Simulation summary

r2SCAN meta-GGA gives HgBe3S3Se (space group R3m) (+1% uniaxial strain along [11-20]) a lowest optical-branch frequency at the BZ center (negative for an imaginary mode) of 35.88 cm-1, an ε∞ (isotropic average) of 5.918 and a directionally averaged long-wavelength refractive index of 2.433. HSE06 hybrid DFT predicts that Co4NiAu (space group P4/mmm) (remark: doubtful: the run may have ended in a false, metastable or unconverged electronic or spin state) has a lowest optical-branch frequency at the BZ center (negative for an imaginary mode) of -98.37 cm-1.